DFT results

- rock-salt SnAs: GGA-PBEsol (remark: doubtful) unit cell volume (Z = 4) 186.7 Å³
- O2 Si1 (Pna2₁): non-SCC DFTB (tight binding) unit cell volume 167.2 Å³, number of formula units Z 4